Computed values

| compound | space group | theory | superconducting temperature by anisotropic Eliashberg theory [K] |
|---|---|---|---|
| ordered Zr₄.₅Ti₀.₅In | Pmmm, no. 47 | anisotropic Eliashberg theory in PBEsol | 5.6 |